Computed values

C14H10Li2O6 [P21/c] by r2SCAN+rVV10 shifted to the HSE06 gap => refractive index for 589 nm light polarised at an angle of 26° to the a-axis 2.07, index of refraction along b at a wavelength of 589 nm 2.41, refractive index (589 nm, 31° from c) 2.60
Ba3Pt7B2 [R-3m] by DFT (r2SCAN) => (Vxx − Vyy)/Vzz at the B site 0.00
orthorhombic SrTa2Si4O14 [Amm2] by HSEsol => cell volume per atom 14 Å³/atom
rhombohedral BaGdO2 [R-3m] by DFT (r2SCAN) => elastic constant C11 198 GPa, elastic constant C12 60.1 GPa, elastic constant C13 67.0 GPa, elastic constant C33 159 GPa, elastic constant C44 65.7 GPa, elastic constant C14 4.4 GPa
Cs2PdAs2 [Cmcm] by r2SCAN+SOC (remark: The undoped crystal's own electrons and holes change the coefficient by 10 μV/K or more up to 10¹⁹ per cm³ at 900 K, and the second set's often at heavier doping and lower temperature too. Those values hang on the gap, and on giving electrons and holes the same relaxation time. r2SCAN usually makes a gap too narrow. HSE06 gives these bands a gap of 1.40 eV) => undoped electrical conductivity over relaxation time at 600 K 0.0011 ×10¹⁸ per Ω m s, undoped electrical conductivity over relaxation time at 900 K 0.044 ×10¹⁸ per Ω m s
Cs2MgSnP2 [P-4m2] by HLE17 => density of electronic states g(E) within roughly 0.2 eV on either side of the Fermi level 0.365 states/eV per atom
trigonal Rb6Hg3F14 [P3] by DFT (r2SCAN) => average Bader charge of Rb 0.92 e, average Bader charge of Hg 1.40 e, average Bader charge of F -0.69 e
monoclinic PuBrCl2 [Cc] by r2SCAN+rVV10 shifted to the HSE06 gap => refractive index for 589 nm light polarised at an angle of 8° to the a-axis 1.79, index of refraction along b at a wavelength of 589 nm 1.83, refractive index n for 589 nm light polarised almost normal to the a–b plane 1.89